First-principles data

* trigonal PdNi [No. 164]: PBEsol unit cell volume 50.95 Å³, number of atoms in the cell 4
* orthorhombic AlCu5Pd2 [No. 55]: r²SCAN unit cell volume 201.8 Å³, number of formula units Z 2
* tetragonal Sr4GeSe5 [No. 79]: HSE06 unit cell volume 594.0 Å³, number of formula units Z 2
* LaCuNiP2 [I-4m2]: r2SCAN-L unit cell volume 165.7 Å³, number of atoms in the cell 10
* tetragonal Au3Mg5 [No. 140]: r²SCAN unit cell volume 617.9 Å³, number of formula units Z 4
* triclinic ZnCdTl2Br6 [No. 1]: r2SCAN+rVV10 unit cell volume 317.2 Å³, number of formula units Z 1
* K2Th5Si12 [Immm]: PBE unit cell volume 853.9 Å³, number of formula units Z 2, volume per atom 22.47 Å³
* hexagonal Pd2ZrZn [No. 194]: r2SCAN+SOC unit cell volume 135.5 Å³, number of atoms in the cell 8